Computed values

Compound; Symmetry; System; Theory; Electronic specific heat coefficient Cel/T [mJ/(mol K²)]
vanadium(IV) selenide (VSe2); R3m; 1 GPa; PBEsol+DMFT; 14.070
Cd4Co; Ibam; -; PBEsol+DMFT; 24.240
ScCoAl2; P4/mmm; -; PBEsol+DMFT; 9.460
CoRh2Ir; I-4m2; -; PBEsol+DMFT; 24.544
Hf4TiVN4; Cm; -; PBEsol+DMFT; 15.46
Co7Al; Fm-3m; -; PBEsol+DMFT; 91.68
V5Se2; I4/mmm; -; PBEsol+DMFT; 19.229
Fe2InSi; P4/mmm; on the lattice of Fe2AlSi; PBEsol+DMFT; 17.072